Simulation summary

## Hf6InSb (Pm-3), spin-orbit: if heavy
derived from Eliashberg theory (on r2SCAN's linear response, with PBEsol's spin-orbit correction) results
Jd (clean limit): 37 MA/cm²